Simulation summary

La₂CoNiCu₂Si₄ in P4mm, No. 99 by DFT (r2SCAN) -> volume of the unit cell 164.6 Å³, number of atoms in the cell 10, volume per atom 16.46 Å³
YCu₂ in Imma, No. 74 by RPBE -> conventional cell volume 224.9 Å³, number of atoms in the cell 12, volume per atom 18.74 Å³
Mg2Cu2S3Se in P3m1 by DFT-PBEsol -> unit cell volume 163.5 Å³, number of atoms in the cell 8
ZrTiPt₂Si₂ in Pmn2₁, No. 31 by DFT (r2SCAN) -> cell volume V 187.0 Å³, number of formula units Z 2
HgCdS2 in P-4m2 by DFT (r2SCAN) -> conventional cell volume 103.1 Å³, number of formula units Z 1
Na2YbCdSb2 in Pmc21 by r2SCAN+rVV10 -> unit cell volume (Z = 2) 324.1 Å³, volume per atom 27.01 Å³
ordered In₀.₅Al₀.₅Sb in Pmmn, No. 59 by MACE-MPA-0 (machine-learned potential) -> unit cell volume (8 atoms) 207.0 Å³
NbAuGa in P6̄m2, No. 187 by PET-MAD-S 1.6 (machine-learned potential) -> volume of the unit cell (Z = 1) 50.27 Å³, volume per atom 16.76 Å³